KPd2Te3 in R-3m / r2SCAN+rVV10 / avg. Bader vol. (K): 22.4 Å^3 / avg. Bader vol. (Pd): 21.3 Å^3 / avg. Bader vol. (Te): 36.7 Å^3
YAgMo2O8 in I-4m2 / r2SCAN meta-GGA / mean atoms-in-molecules (AIM) charge on Ag: 0.80 e / mean atoms-in-molecules (AIM) charge on Y: 2.34 e / mean atoms-in-molecules (AIM) charge on Mo: 2.70 e / mean atoms-in-molecules (AIM) charge on O: -1.07 e